cubic Fe3Cd intermetallic (#223) was studied in PET-OMat-S (machine-learned potential), where its cell volume equals 112.2 Å³ and its number of formula units Z equals 2.
Within r2SCAN, Heusler MnRh2Ge is found to have a cell volume (16 atoms) of 220.2 Å³.
Within r2SCAN, orthorhombic cadmium metaborate (#66) is found to have a cell volume of 262.6 Å³ and a number of atoms in the cell of 28.
Within r2SCAN+U+rVV10, tetragonal cadmium telluromolybdate (#113) is found to have a cell volume (18 atoms) of 248.9 Å³ and a volume per atom of 13.83 Å³.
Within HISS, rhombohedral Na2MnSnI6 (sodium manganese tin iodide) (#146) is found to have a cell volume (hexagonal axes, 30 atoms) of 1127 Å³.
AlBPSb (Pm) was studied in PET-OMAD-S (machine-learned potential), where its cell volume equals 150.8 Å³ and its number of atoms in the cell equals 8.
Within HSEsol, hexagonal TiHfAsSb (#186) is found to have a cell volume of 163.0 Å³ and a number of formula units Z of 2.
Within PBE+D3(BJ), monoclinic VTiS2Se2 (#10) is found to have a cell volume (Z = 1) of 109.4 Å³ and a volume per atom of 18.23 Å³.
hexagonal Zr6RhTe2 (zirconium rhodium telluride) (#189) was studied in r2SCAN, where its cell volume equals 195.5 Å³ and its number of formula units Z equals 1.
Within PBEsol, Si4SnGe3 (P21/m) is found to have a cell volume of 361.5 Å³ and a number of formula units Z of 2.
Within r2SCAN, Nd3NS3 (Pnma) is found to have a cell volume (28 atoms) of 651.6 Å³.
monoclinic Ag2GeS3 (#9) was studied in r2SCAN+rVV10, where its cell volume equals 504.0 Å³ and its number of atoms in the cell equals 24.
hexagonal Zr6NiSe2 (zirconium nickel selenide) (#189) was studied in SevenNet-l3i5 (machine-learned potential), where its cell volume (9 atoms) equals 176.1 Å³.
Within MACE-MPA-0 (machine-learned potential), hexagonal Ca2PdAuP2 (calcium palladium gold phosphide) (#187) is found to have a cell volume of 122.6 Å³ and a number of formula units Z of 1.
hexagonal Ti3PdPt2In3 intermetallic (#174) was studied in PBEsol, where its cell volume (9 atoms) equals 155.2 Å³.
Within EAM (force field), Ni6CuAu (P2/m) is found to have a cell volume (8 atoms) of 94.42 Å³.
Gd3IrTe2 (I4/mmm) was studied in r2SCAN+rVV10, where its cell volume equals 337.1 Å³, its number of formula units Z equals 2 and its volume per atom equals 28.09 Å³.
Within r2SCAN+rVV10, Ca6Si2N (Fm-3m) is found to have a cell volume of 873.7 Å³ and a number of atoms in the cell of 36.
orthorhombic Nb6MoPd intermetallic (#65) was studied in r2SCAN, where its cell volume (Z = 2) equals 276.5 Å³ and its volume per atom equals 17.28 Å³.
tetragonal magnesium orthotitanate (#95) was studied in r2SCAN, where its cell volume equals 299.5 Å³, its number of formula units Z equals 4 and its volume per atom equals 10.70 Å³.
tetragonal Mg2Ba2As2O (#139) was studied in MACE-MPA-0 (machine-learned potential), where its cell volume equals 334.5 Å³ and its number of atoms in the cell equals 14.
Within MACE-MPA-0 (machine-learned potential), rhombohedral ordered Sn0.5Ge0.5O (#166) is found to have a cell volume (hexagonal axes, 12 atoms) of 183.4 Å³ and a volume per atom of 15.28 Å³.
tetragonal CuAuPb2S2F2 (#115) was studied in SevenNet-0 (machine-learned potential), where its cell volume (Z = 1) equals 146.6 Å³.
Within GFN1-xTB (tight binding), rhombohedral ordered InP0.8Sb0.2 (#160) is found to have a cell volume (hexagonal axes) of 836.6 Å³, a number of atoms in the cell of 30 and a volume per atom of 27.89 Å³.
orthorhombic rubidium hydroxide (#62) was studied in r2SCAN, where its cell volume (Z = 4) equals 188.4 Å³.
Within r2SCAN+SOC, hexagonal Ti2SiN (#194) is found to have a cell volume of 97.82 Å³ and a number of atoms in the cell of 8.
tetragonal Fe2AuPdNi4 intermetallic (#123) was studied in SevenNet-0 (machine-learned potential), where its cell volume equals 102.8 Å³, its number of atoms in the cell equals 8 and its volume per atom equals 12.85 Å³.
rhombohedral Pt3Ag5 intermetallic (#166) was studied in r2SCAN, where its cell volume (hexagonal axes) equals 391.0 Å³, its number of atoms in the cell equals 24 and its volume per atom equals 16.29 Å³.
Within r2SCAN, orthorhombic V6IrRh3 intermetallic (#38) is found to have a cell volume of 271.4 Å³ and a number of formula units Z of 2.
fluorite cadmium fluoride was studied in PET-OMAD-S (machine-learned potential), where its cell volume equals 156.6 Å³ and its number of atoms in the cell equals 12.
Within r2SCAN, hexagonal CaBe3 intermetallic (#194) is found to have a cell volume of 128.0 Å³ and a number of formula units Z of 2.
LiGaSi2N4 (I-4) was studied in r2SCAN, where its cell volume equals 157.1 Å³ and its number of formula units Z equals 2.